With r2SCAN+rVV10, we obtain for Hg1 P2 Sr2 (No. 36) an electron effective mass along the b axis of 0.16 m_e, a c-axis electron effective mass of 0.20 m_e and an electron effective mass along a of 0.22 m_e.
Calculations on K2HgTiO4 (C2) with r²SCAN yield an electron m* at 5° relative to the a–b plane normal of 0.81 m_e, an effective mass of electrons at an angle of 5° to the crystallographic a axis of 1.2 m_e and an electron effective mass along the b axis of 1.3 m_e.
With r2SCAN+rVV10, we obtain for C$_{14}$H$_8$Br$_2$O$_2$ (No. 18) an electron effective mass along a of 4.3 m_e and a c-axis electron effective mass of 5.8 m_e.
With r²SCAN, we obtain for Co1 S3 Ti1 Tl1 (No. 11) an electron effective mass along the b axis of 0.83 m_e, an electron m* at 20° relative to the a–b plane normal of 2.8 m_e and an effective mass of electrons at an angle of 20° to the crystallographic a axis of 25 m_e.